DFT results

We ran HSE06+TS (on r²SCAN+D4's structures) on orthorhombic Hg2SiO4 (Fddd) (scheme: MBD-FI, parts: layers) and found that its exfoliation energy in HSE06+TS is 44.8 meV/Å².